AgAu6Zn3 (space group P2_1/m) | r2SCAN meta-GGA | Fermi-level density of states: 0.27 per eV per atom
B6Co21V2 (space group Fm-3m) | r2SCAN with spin–orbit coupling | orbital contribution to the V magnetic moment with spins oriented along the a axis: -0.012 Bohr magnetons